First-principles data

compound  space group  theory  result
Cs3KAc4Cl16  R-3m  r2SCAN  unit cell volume (hexagonal axes) 2436 Å³; number of atoms in the cell 72
V4CoZn  P4/mmm  PBEsol  unit cell volume 75.09 Å³; number of formula units Z 1
BeGeN2  Pna2_1  HSE06  unit cell volume (16 atoms) 146.1 Å³
Lu2Eu2Ni2C5  Pmm2  PBE+U  unit cell volume (Z = 1) 167.1 Å³